Q: What does AMSET without the carriers' screening of phonons (r2SCAN's bands fitted to HSE06's, with spin-orbit coupling) give for Cu2ZnSiTe2S2 (C2)?
A: The polar optical phonon (POP) fraction of intrinsic hole scattering at 600 K is 95 %, the p-type power factor anisotropy at 600 K (AMSET, best-axis peak over worst-axis value at the same doping) is 1.4, the (S²σ)_max for hole doping along the highest-PF axis (AMSET, T = 600 K) is 30.2 μW/(cm K²), the p-type conductivity at p = 10¹⁹ cm⁻³ and 600 K (AMSET) is 32 S/cm and the μ_p from AMSET at 600 K and 10¹⁹ holes/cm³ is 20 cm2/V·s.